DFT results

Crystal; Space group; Theory; Result
MoAl₂Cu; Pmmm; PET-OMat-S (machine-learned potential); "unit cell volume 57.75 Å³; number of formula units Z 1"
Y₈CuAs₃Te₄; R3̄m; r²SCAN+rVV10; "unit-cell volume (hexagonal axes, 48 atoms) 1277 Å³; volume per atom 26.60 Å³"
RuAl; Cmme; WC; "unit cell volume 221.7 Å³; number of atoms in the cell 16"
CsInO₂; I4̄2d; r2SCAN; unit-cell volume (Z = 4) 336.5 Å³
Cu₃Nb₂O₈; P1̄; r²SCANh; "unit cell volume (Z = 1) 148.6 Å³; volume per atom 11.43 Å³"
Sr4AsP11; P1; optB88-vdW; "cell volume V 389.8 Å³; number of atoms in the cell 16"
CsRbV₂Cl₈; R3̄; r²SCAN+U+rVV10; "volume of the unit cell (hexagonal axes) 1134 Å³; number of formula units Z 3"
In2Al5P5Sb2; R3m; r2SCAN; "unit-cell volume (hexagonal axes) 1024 Å³; number of formula units Z 3; volume per atom 24.39 Å³"
BaPt; P6₃/mmc; PBEsol; unit cell volume (Z = 2) 117.0 Å³
SrAlF₆; Fm3̄m; r2SCAN; unit cell volume (32 atoms) 594.6 Å³
orthorhombic PtSi; Pnma; PBEsol; "volume of the conventional unit cell 119.7 Å³; number of formula units Z 4; volume per atom 14.96 Å³"
K2AuBr4; P4/mmm; rSCAN; conventional cell volume (7 atoms) 239.0 Å³
InTaF₆; Fm3̄m; PBE; "unit cell volume 859.5 Å³; number of atoms in the cell 32"
HoCd₂Si₂; I4/mmm; r2SCAN; unit-cell volume (Z = 2) 204.3 Å³
YScC; R3; r2SCAN; "conventional cell volume (hexagonal axes, Z = 21) 1295 Å³; volume per atom 20.56 Å³"
Ga₅P₃As₂; Cm; PET-OMat-S (machine-learned potential); "unit cell volume 439.5 Å³; number of formula units Z 2"
RuNi₂Cu; Cmmm; LDA; "unit cell volume 89.17 Å³; number of formula units Z 2"
Ca₃Pd₄As₄; Pmmm; r2SCAN; "unit cell volume 220.6 Å³; number of formula units Z 1"
Ca₃La₂Pb₃; P6₃/mcm; PBE; "unit cell volume (16 atoms) 565.4 Å³; volume per atom 35.34 Å³"
TiW₂; P6₃/mmc; vdW-DF-C09; "unit cell volume (Z = 4) 203.7 Å³; volume per atom 16.97 Å³"
Cs₂SeF₂Br₂Cl₂; Fmmm; PET-MAD-S 1.6 (machine-learned potential); "unit-cell volume (Z = 4) 1094 Å³; volume per atom 30.39 Å³"
KEuSiS₄; P2₁; BLYP; "volume of the unit cell (14 atoms) 401.9 Å³; volume per atom 28.71 Å³"
monoclinic SF₆; -; r²SCAN+rVV10; "cell volume 496.4 Å³; number of formula units Z 6; volume per atom 11.82 Å³"
NaMn₃Ru₄O₁₂; Im3̄; PBE+U; "volume of the unit cell (40 atoms) 431.6 Å³; volume per atom 10.79 Å³"